ZrRhIrGa (space group I-4m2) was studied in DFT (r2SCAN), where its average atomic basin volume of zirconium from Bader analysis equals 11.8 Å^3, its average atomic basin volume of rhodium from Bader analysis equals 17.5 Å^3, its average atomic basin volume of iridium from Bader analysis equals 20.7 Å^3 and its average atomic basin volume of gallium from Bader analysis equals 12.6 Å^3. MgAl2Te4 (space group P-42m) was studied in r²SCAN+rVV10, where its DOS effective mass md* of the conduction band equals 0.64 m0, its effective conduction band density of states (300 K) equals 1.3e+19 cm⁻³, its energy separation to the next conduction band equals 0.00 eV, its effective mass (holes) equals 0.90 m0, its DOS effective mass m*_DOS (holes) equals 5.1 m0 and its valence band effective density of states Nv at 300 K equals 2.9e+20 cm⁻³. Within DFT (r2SCAN), Zr5Sb (space group Cmmm) is found to have a mean interband ε″ (800–2500 nm) of 49. Within DFT (r2SCAN), FeSeS (space group Pmn21) (at 300 K) is found to have a heat-carrier mean free path (median) of 57 nm, a median group velocity of heat-carrying phonons of 3.7 km/s and a median lifetime of heat-carrying phonons of 15 ps.